Compound & Symmetry & Method & Result \\
\hline
Mg$_2$PtGa$_8$ & P4/mmm, no. 123 & DFT (r2SCAN) & average net Bader charge per Mg atom 1.60 e; average net Bader charge per Pt atom -1.37 e; average net Bader charge per Ga atom -0.23 e \\
Ac$_4$N$_2$S$_3$ & Pnnm, no. 58 & r²SCAN+rVV10 & average net Bader charge per Ac atom 2.00 e; average net Bader charge per N atom -1.85 e; average net Bader charge per S atom -1.43 e \\
Fe5Ga3Sn2 & Cmcm & DFT (r2SCAN) & average net Bader charge per Fe atom 0.00 e; average net Bader charge per Ga atom 0.01 e; average net Bader charge per Sn atom 0.00 e \\
BaMgCdBi$_2$ & P3m1, no. 156 & r²SCAN+rVV10 & average net Bader charge per Ba atom 1.29 e; average net Bader charge per Mg atom 1.52 e; average net Bader charge per Cd atom 0.21 e; average net Bader charge per Bi atom -1.51 e \\
Ba$_2$PdAg & P2$_1$/m, no. 11 & DFT (r2SCAN) & average net Bader charge per Ba atom 1.13 e; average net Bader charge per Pd atom -1.33 e; average net Bader charge per Ag atom -0.94 e \\
Y$_2$SbO$_2$ & I4/mmm, no. 139 & DFT (r2SCAN) & average net Bader charge per Y atom 2.10 e; average net Bader charge per Sb atom -1.33 e; average net Bader charge per O atom -1.43 e \\
Mg$_2$AuSn & P4/mmm, no. 123 & DFT (r2SCAN) & average net Bader charge per Mg atom 1.57 e; average net Bader charge per Au atom -2.03 e; average net Bader charge per Sn atom -1.11 e \\
Mg$_8$RhBi$_2$ & C2/m, no. 12 & DFT (r2SCAN) & average net Bader charge per Mg atom 1.35 e; average net Bader charge per Rh atom -5.91 e; average net Bader charge per Bi atom -2.43 e \\
Sc$_6$AtO$_{12}$ & R$\bar{3}$, no. 148 & DFT (r2SCAN) & average net Bader charge per Sc atom 2.12 e; average net Bader charge per At atom 3.04 e; average net Bader charge per O atom -1.31 e \\
InTaO4 & Cmmm & DFT (r2SCAN) & average net Bader charge per In atom 2.04 e; average net Bader charge per Ta atom 3.05 e; average net Bader charge per O atom -1.27 e \\
CaLa$_3$Ga$_4$ & P4/mmm, no. 123 & DFT (r2SCAN) & average net Bader charge per Ca atom 1.31 e; average net Bader charge per La atom 1.20 e; average net Bader charge per Ga atom -1.23 e \\
chalcostibite copper antimony disulfide & - & r²SCAN+rVV10 & average net Bader charge per Cu atom 0.56 e; average net Bader charge per Sb atom 1.15 e; average net Bader charge per S atom -0.86 e \\
CuNiF$_2$ & R$\bar{3}$m, no. 166 & r²SCAN+U+rVV10 & average net Bader charge per Cu atom 0.05 e; average net Bader charge per Ni atom 1.44 e; average net Bader charge per F atom -0.74 e \\
SrRuAs$_2$ & P4/nmm, no. 129 & DFT (r2SCAN) & average net Bader charge per Sr atom 1.42 e; average net Bader charge per Ru atom -0.21 e; average net Bader charge per As atom -0.61 e \\
Ba$_2$AgAs$_3$ & Fmmm, no. 69 & r²SCAN+rVV10 & average net Bader charge per Ba atom 1.33 e; average net Bader charge per Ag atom -0.29 e; average net Bader charge per As atom -0.79 e \\
Zr$_3$Au$_2$Zn$_9$ & Immm, no. 71 & DFT (r2SCAN) & average net Bader charge per Zr atom 1.52 e; average net Bader charge per Au atom -1.10 e; average net Bader charge per Zn atom -0.26 e \\
Y3Bi2Se & P-3m1 & r²SCAN+rVV10 & average net Bader charge per Y atom 1.70 e; average net Bader charge per Bi atom -1.73 e; average net Bader charge per Se atom -1.63 e \\
YTe$_2$ & P4/nmm, no. 129 & r²SCAN+rVV10 & average net Bader charge per Y atom 1.84 e; average net Bader charge per Te atom -0.92 e \\
Ac2MgH8 & Imm2 & DFT (r2SCAN) & average net Bader charge per Ac atom 1.99 e; average net Bader charge per Mg atom 1.69 e; average net Bader charge per H atom -0.71 e \\
Ti$_2$V$_3$Al$_3$ & Pmmm, no. 47 & DFT (r2SCAN) & average net Bader charge per Ti atom 0.90 e; average net Bader charge per V atom -0.04 e; average net Bader charge per Al atom -0.57 e \\
CaZnSiO4 & Cmcm & DFT (r2SCAN) & average net Bader charge per Ca atom 1.62 e; average net Bader charge per Zn atom 1.32 e; average net Bader charge per Si atom 3.30 e; average net Bader charge per O atom -1.56 e \\
BaCa$_2$SnI$_8$ & P2/m, no. 10 & r²SCAN+rVV10 & average net Bader charge per Ba atom 1.51 e; average net Bader charge per Ca atom 1.54 e; average net Bader charge per Sn atom 1.02 e; average net Bader charge per I atom -0.70 e \\
LaZn2Al2 & I4/mmm & DFT (r2SCAN) & average net Bader charge per La atom 1.42 e; average net Bader charge per Zn atom -1.29 e; average net Bader charge per Al atom 0.58 e \\
TiTaAl$_6$ & P4/mmm, no. 123 & DFT (r2SCAN) & average net Bader charge per Ti atom 0.89 e; average net Bader charge per Ta atom -1.07 e; average net Bader charge per Al atom 0.03 e \\